At the MS2 level, a sheet of InSbSnTe4 (remark: doubtful) shows an electron affinity (EA) of 4.40 eV. According to r²SCAN with HSE06 band edges, Al vacancy in Al2CS (P-4m2) (in the growth that favours it most) (remark: further charges may be stable) has an energy of defect formation with the Fermi level at the gap centre of 4.14 eV. At the r2SCAN meta-GGA level, Ti₆CP₂ (C2/m, no. 12) (remark: metallic, and in good metals electrons carry most of the heat) shows a bulk/shear modulus ratio of 1.63, a longitudinal wave speed cL of 7.95 km s⁻¹, a transverse elastic wave velocity vt of 4.62 km s⁻¹, an average sound velocity of 5.12 km s⁻¹, a Debye temperature of 632 K and a minimum lattice thermal conductivity κ_min of 1.6 W m-1 K-1. According to r2SCAN meta-GGA, InCu₂YBa₂O₇ (P4/mmm, no. 123) has a bulk/shear modulus ratio of 1.87, a longitudinal wave speed cL of 5.53 km s⁻¹, a transverse elastic wave velocity vt of 3.09 km s⁻¹, an average sound velocity of 3.44 km s⁻¹, a Debye temperature of 423 K and a minimum lattice thermal conductivity κ_min of 1.1 W m-1 K-1. According to r2SCAN meta-GGA, LiGeNbO5 (Pnma) has an αe of 4.61, an electron polaron binding energy Ep of 397 meV, a Fröhlich coupling constant α for holes of 4.27, a polaron binding energy for holes of 363 meV and an average longitudinal optical (LO) phonon energy of 80 meV. According to PET-OMat-S (machine-learned potential), ordered Sn₀.₁Si₀.₃Ge₀.₆ (Cm, no. 8) (at 2 GPa) has a volume per atom of 23.1 A^3/atom. At the r2SCAN meta-GGA level, CuNb₅ (P2/m, no. 10) shows a density of electronic states g(E) within roughly 0.4 eV on either side of the Fermi level of 0.988 states/eV per atom, a modulus of rigidity (Hill average) of 48.28 GPa, an aggregate Young's modulus Y (VRH) of 132.5 GPa, a Hill-averaged Poisson ratio of 0.373, a polycrystalline P-wave velocity of 5.261 km s⁻¹ and a transverse sound velocity vt of the polycrystalline aggregate of 2.371 km s⁻¹. At the r2SCAN meta-GGA level, CdBeTe2 (Pmc21) (remark: signs depend on the cell's orientation) shows a NLO coefficient d33 of 41.3 pm/V, a NLO coefficient d32 of -18.8 pm/V and a NLO coefficient d31 of -11.1 pm/V.